[r²SCAN] Ta2Nb2BeB3 (Pmm2, No. 25): density ρ = 10.46 g/cm3, ΔE vs. competing phases = -15 meV atom⁻¹, E_coh = 7.13 eV atom⁻¹, total DOS at the Fermi energy = 0.22 per eV per atom
[r²SCAN] MgGa3 (Pm-3m, No. 221): magnetization M = 0.0 μB/atom